According to EAM (force field), Co5NiCu in I4mm has an elastic stiffness c44 of 101.1 GPa, a Poisson's ratio (Hill) of 0.329, a longitudinal sound speed in the polycrystalline material of 5.369 km/s, a transverse wave speed c_T in a polycrystalline solid of 2.712 km/s and a Debye temperature from elastic constants of 404.5 K.
According to MACE-MPA-0 (machine-learned potential), Ta4TiVN6 in P-6 has an elastic stiffness c44 of 97.39 GPa, a Poisson's ratio (Hill) of 0.351, a longitudinal sound speed in the polycrystalline material of 5.863 km/s, a transverse wave speed c_T in a polycrystalline solid of 2.811 km/s and a Debye temperature from elastic constants of 427.5 K.